Compound  Symmetry  Method  Result
half-Heusler LiGaSn  #216  DFT-r2SCAN  cell volume (12 atoms) 260.5 Å³
CsTaB2O6  Pmn21  DFT-r2SCAN  cell volume 292.4 Å³; number of atoms in the cell 20
triclinic LiAg₂IBr₆  #1  r2SCAN+rVV10  cell volume (Z = 1) 287.1 Å³
monoclinic RbKCaSnO₄  #10  PBEsol+D3  cell volume 119.9 Å³; number of formula units Z 1
monoclinic Sc₅SiS₅  #12  DFT-r2SCAN  cell volume 434.7 Å³; number of atoms in the cell 22
triclinic Pb₅Bi₄SnGeTe₁₃  #1  DFT-r2SCAN  cell volume 856.6 Å³; number of atoms in the cell 24
CdI2-type ytterbium(II) iodide  -  DFT-r2SCAN  cell volume 125.3 Å³; number of formula units Z 1; volume per atom 41.77 Å³
triclinic W₂Mo₈AlNi  #2  HISS  cell volume 179.9 Å³; number of formula units Z 1; volume per atom 14.99 Å³
PdCu5Sn2  Pm  DFT-PBEsol  cell volume 113.6 Å³; number of formula units Z 1
tetragonal Ta₂Ir₅RuSi₄  #139  DFT-r2SCAN  cell volume 330.5 Å³; number of atoms in the cell 24
Ni2SiP3  P21  DFT-r2SCAN  cell volume (Z = 2) 164.3 Å³
tetragonal Fe₈Co₂InSn  #139  DFT-PBEsol  cell volume 295.5 Å³; number of formula units Z 2; volume per atom 12.31 Å³
NaRh3B  P6/mmm  DFT-r2SCAN  cell volume (10 atoms) 138.7 Å³; volume per atom 13.87 Å³
tetragonal Ti₂MoAl₅  #139  DFT-r2SCAN  cell volume 246.5 Å³; number of formula units Z 2
monoclinic C₁₂H₈AgN₅O₃  #5  r2SCAN+rVV10  cell volume (Z = 2) 610.2 Å³
wurtzite zinc selenide  #186  DFT-PBEsol  cell volume 89.69 Å³; number of atoms in the cell 4; volume per atom 22.42 Å³